First-principles data

Bi3SbTe6 (R-3m), hydrogen in an interstitial position (H_{i}) / r²SCAN+rVV10 with HSE06 band edges (remark: further charges may be stable) / (+/-) charge transition level above the VBM 0.63 eV / (+/-) charge transition level below the CBM 0.09 eV
dolomite-type BaTi(BO3)2, silicon substituting for boron (Si_{B}) / HSE06 (remark: further charges may be stable; The perfect crystal gains by a distortion that a defect or a carrier set off in another calculation, so it is probably unstable at 0 K, and these numbers are for the undistorted form) / (+/0) charge transition level above the VBM 3.49 eV / (+/0) charge transition level below the CBM 0.74 eV
Zn3Mo2O9 (P2_1/m), vacant oxygen site (Va_{O}), atomic position 2e: 0.34, 0.25, 0.74 / r²SCAN with HSE06 band edges (remark: further charges may be stable) / (2+/0) charge transition level above the VBM 2.59 eV / (2+/0) charge transition level below the CBM 1.90 eV / (0/-) charge transition level above the VBM 3.86 eV / (0/-) charge transition level below the CBM 0.63 eV
ZnInGaO4 (R3m), cerium substituting for zinc (Ce_{Zn}) / HSE06 (remark: further charges may be stable) / (2+/+) charge transition level above the VBM 2.12 eV / (2+/+) charge transition level below the CBM 0.91 eV
wurtz-stannite Cu2CdSnS4, magnesium substituting for copper (Mg_{Cu}) / r²SCAN with HSE06 band edges / (+/0) charge transition level above the VBM 1.12 eV / (+/0) charge transition level below the CBM 0.01 eV
monoclinic HfO2, complex formed by lanthanum substituting for hafnium and tantalum substituting for hafnium (La_{Hf}–Ta_{Hf}) / PBE0 / (+/0) charge transition level above the VBM 0.97 eV / (0/-) charge transition level above the VBM 5.15 eV / (-/2-) charge transition level above the VBM 5.77 eV
Lu2Sn2O7 (Fd-3m), tin self-interstitial (Sn_{i}) / DD-RSH-CAM (remark: further charges may be stable) / (4+/2+) charge transition level above the VBM 3.31 eV / (4+/2+) charge transition level below the CBM 2.32 eV / (2+/+) charge transition level above the VBM 4.71 eV / (2+/+) charge transition level below the CBM 0.92 eV / (+/0) charge transition level above the VBM 5.11 eV / (+/0) charge transition level below the CBM 0.52 eV
BaZnAsF (P4/nmm), oxygen substituting for fluorine (O_{F}) / HSE06 / (0/-) charge transition level above the VBM 0.04 eV / (0/-) charge transition level below the CBM 0.97 eV
TeO2 (C2/c), antimony substituting for tellurium (Sb_{Te}) / HSE06 (remark: further charges may be stable) / (+/-) charge transition level above the VBM 0.97 eV / (+/-) charge transition level below the CBM 2.80 eV
SrZnF4 (I41/a), Li on Sr's site / r²SCAN with HSE06 band edges / (+/0) charge transition level above the VBM 0.89 eV / (+/0) charge transition level below the CBM 6.71 eV / (0/-) charge transition level above the VBM 0.96 eV / (0/-) charge transition level below the CBM 6.64 eV
amorphous La2Si2O7, S on O's site, mean over sites / HSE06 (remark: this method failed its lab check; a learned potential made the glass) / (2+/0) charge transition level above the VBM 1.89 eV / (2+/0) charge transition level below the CBM 3.95 eV
AgZnGaTe3 (Cm), Sr on Ag's site / r²SCAN+rVV10 with HSE06 band edges / (+/0) charge transition level above the VBM 0.96 eV / (+/0) charge transition level below the CBM 0.01 eV
Ca2ZrO4 (Pbam), antisite calcium on the zirconium sublattice (Ca_{Zr}) / r²SCAN with HSE06 band edges (remark: further charges may be stable) / (-/2-) charge transition level above the VBM 1.71 eV / (-/2-) charge transition level below the CBM 3.75 eV
Sr2GeO4 (Pna21), Cl on O's site, site 4a at 0.14 0.33 0.61 / r²SCAN with HSE06 band edges / (+/-) charge transition level above the VBM 4.10 eV / (+/-) charge transition level below the CBM 1.37 eV
wolframite-type ScNbO4 (P2/c), nitrogen substituting for oxygen (N_{O}), Wyckoff position 4g (0.28, 0.39, 0.06) / HSE06 (remark: further charges may be stable) / (3+/+) charge transition level above the VBM 2.00 eV / (3+/+) charge transition level below the CBM 3.21 eV / (+/0) charge transition level above the VBM 2.04 eV / (+/0) charge transition level below the CBM 3.17 eV / (0/-) charge transition level above the VBM 2.06 eV / (0/-) charge transition level below the CBM 3.14 eV
Ba2HfO4 (I4/mmm), N on O's site, site 4c at 0 0.5 0 / r²SCAN with HSE06 band edges / (0/-) charge transition level above the VBM 1.96 eV / (0/-) charge transition level below the CBM 2.89 eV